First-principles data

Ni<sub>2</sub>Rh (#63) / r2SCAN+rVV10 / work of adhesion to MgO(001) by r2SCAN+rVV10: 1.57 J/m² / energy of the interface with MgO(001) by r2SCAN+rVV10: 2.60 J/m² / wetting ratio with MgO(001) by r2SCAN+rVV10: 0.27